First-principles data

formula, symmetry, case, functional, result
Ge3O4, Pbam, at 600 K, r2SCAN, median speed (heat carriers along the best direction) 2.8 km/s; median lifetime (heat carriers along the best direction) 3.9 ps
WMoCuAl9, P312, "neutral point defect Cu_Al (site 1 of 4), 36-atom cell", r2SCAN, density of states within about 0.4 eV of the Fermi level 0.472 states/eV per atom